{"formula": "RbYCo2Cl8", "sg": "C2/m", "xc": "r²SCAN+U+rVV10 shifted to the HSE06 gap", "RI at 589 nm (along b)": 1.71, "refractive index for 589 nm light polarised at an angle of 27° to the a-axis": 1.71, "index of refraction at 589 nm for light polarized 17° from the c-axis": 1.75}
{"formula": "C8H12N2NiO4S2", "sg": "P21", "xc": "r²SCAN+rVV10 shifted to the HSE06 gap", "refractive index for 589 nm light polarised at an angle of 38° to the a-axis": 1.66, "RI at 589 nm (along b)": 1.69, "index of refraction at 589 nm for light polarized 39° from the c-axis": 1.77}
{"formula": "Li2U3O7(PO4)2", "sg": "I41/amd", "xc": "r²SCAN shifted to the HSE06 gap + SOC", "real part of the refractive index at 589 nm with the electric field perpendicular to c": 1.75, "nc(589 nm)": 1.86}
{"formula": "Cs2Bi2ZnS5", "sg": "Pnma", "xc": "r²SCAN+rVV10 shifted to the HSE06 gap", "refractive index na at 589 nm": 2.61, "RI at 589 nm (along b)": 2.87, "nc(589 nm)": 3.00}
{"formula": "KNpO3", "sg": "Pnma", "xc": "r²SCAN shifted to the HSE06 gap", "refractive index na at 589 nm": 2.23, "RI at 589 nm (along b)": 2.31, "nc(589 nm)": 2.24}
{"formula": "Zn3Fe9(PO4)8", "sg": "P-1", "xc": "r²SCAN+U shifted to the HSE06 gap", "refractive index for 589 nm light polarised at an angle of 41° to the a-axis": 1.73, "refractive index at 589 nm in a direction 4° from the b axis": 1.77, "index of refraction at 589 nm for light polarized 40° from the c-axis": 1.77}
{"formula": "Cs3BiBr6", "sg": "P42/m", "xc": "r²SCAN shifted to the HSE06 gap + SOC", "real part of the refractive index at 589 nm with the electric field perpendicular to c": 2.06, "nc(589 nm)": 2.05}
{"formula": "Rb3Tl3PbCl8", "sg": "R-3m", "xc": "r²SCAN+rVV10 shifted to the HSE06 gap", "real part of the refractive index at 589 nm with the electric field perpendicular to c": 1.83, "nc(589 nm)": 1.82}
{"formula": "C12H14CoN4O6", "sg": "P-1", "xc": "r²SCAN+rVV10 shifted to the HSE06 gap", "refractive index for 589 nm light polarised at an angle of 50° to the a-axis": 1.49, "refractive index at 589 nm in a direction 32° from the b axis": 1.88, "index of refraction at 589 nm for light polarized 41° from the c-axis": 1.93}
{"formula": "K2HfSnTe4", "sg": "P2/m", "xc": "r²SCAN shifted to the HSE06 gap + SOC", "refractive index na at 589 nm": 2.45, "RI at 589 nm (along b)": 2.65, "refractive index at 589 nm normal to the ab plane": 2.98}
{"formula": "SrAs2O6", "sg": "P-31m", "xc": "r²SCAN shifted to the HSE06 gap", "real part of the refractive index at 589 nm with the electric field perpendicular to c": 1.82, "nc(589 nm)": 1.78}
{"formula": "HfP2O7", "sg": "Pnnm", "xc": "r²SCAN shifted to the HSE06 gap", "refractive index na at 589 nm": 1.58, "RI at 589 nm (along b)": 1.59, "nc(589 nm)": 1.60}
{"formula": "Mn2GeSe4", "sg": "I-42m", "xc": "r²SCAN+rVV10 shifted to the HSE06 gap", "real part of the refractive index at 589 nm with the electric field perpendicular to c": 2.79, "nc(589 nm)": 2.77}
{"formula": "olivine-type Mn2SiS4", "xc": "r²SCAN shifted to the HSE06 gap", "refractive index na at 589 nm": 2.50, "RI at 589 nm (along b)": 2.50, "nc(589 nm)": 2.58}
{"formula": "K2Cd3O4", "sg": "C2/c", "xc": "r²SCAN shifted to the HSE06 gap", "index of refraction at 589 nm for light polarized 4° from the c-axis": 2.15, "RI at 589 nm (almost normal to the bc plane)": 2.21, "RI at 589 nm (along b)": 2.31}
{"formula": "CaCuCo2F8", "sg": "Cmmm", "xc": "r²SCAN+U shifted to the HSE06 gap", "refractive index na at 589 nm": 1.55, "RI at 589 nm (along b)": 1.47, "nc(589 nm)": 1.55}
{"formula": "Sr2BiGaTe5", "sg": "Cmc21", "xc": "r²SCAN+rVV10 shifted to the HSE06 gap", "refractive index na at 589 nm": 4.09, "RI at 589 nm (along b)": 3.70, "nc(589 nm)": 3.71}
{"formula": "MnBPO4(OH)2", "sg": "P3221", "xc": "r²SCAN+U shifted to the HSE06 gap", "real part of the refractive index at 589 nm with the electric field perpendicular to c": 1.62, "nc(589 nm)": 1.64}
{"formula": "AgGaSiSe4", "sg": "I-4", "xc": "r²SCAN+rVV10 shifted to the HSE06 gap", "real part of the refractive index at 589 nm with the electric field perpendicular to c": 2.78, "nc(589 nm)": 2.71}
{"formula": "Fr2AuAs", "sg": "Cmcm", "xc": "r²SCAN+rVV10 shifted to the HSE06 gap", "refractive index na at 589 nm": 2.70, "RI at 589 nm (along b)": 3.42, "nc(589 nm)": 3.53}
{"formula": "RbPH2", "sg": "C2/c", "xc": "r²SCAN shifted to the HSE06 gap", "refractive index for 589 nm light polarised at an angle of 52° to the a-axis": 1.77, "RI at 589 nm (along b)": 1.81, "index of refraction at 589 nm for light polarized 37° from the c-axis": 1.92}
{"formula": "ordered Cs0.5K0.5SnBi", "sg": "P3m1", "xc": "r²SCAN+rVV10 shifted to the HSE06 gap", "real part of the refractive index at 589 nm with the electric field perpendicular to c": 4.56, "nc(589 nm)": 3.24}
{"formula": "CsK2TlBr4", "sg": "P2/m", "xc": "r²SCAN+rVV10 shifted to the HSE06 gap", "RI at 589 nm (almost normal to the bc plane)": 1.79, "RI at 589 nm (along b)": 1.79, "index of refraction at 589 nm for light polarized 9° from the c-axis": 1.81}
{"formula": "Cs5IF4", "sg": "C2/m", "xc": "r²SCAN+rVV10 shifted to the HSE06 gap", "RI at 589 nm (along b)": 1.62, "refractive index for 589 nm light polarised at an angle of 48° to the a-axis": 1.63, "index of refraction at 589 nm for light polarized 21° from the c-axis": 1.65}